First-principles data

DFT-r2SCAN gives La5N4F (space group No. 71) (remark: metallic, and in good metals electrons carry most of the heat) a bulk over shear modulus of 1.90, a longitudinal sound speed of 5.33 km/s, a transverse sound speed of 2.96 km/s, a mean sound speed of 3.30 km/s, a Debye temperature of 372 K and a minimum lattice thermal conductivity of 0.90 W/(m K). r²SCAN+rVV10 predicts that RbCdGeAs2 (space group No. 2) has a bulk over shear modulus of 1.56, a longitudinal sound speed of 3.23 km/s, a transverse sound speed of 1.90 km/s, a mean sound speed of 2.10 km/s, a Debye temperature of 208 K and a minimum lattice thermal conductivity of 0.43 W/(m K).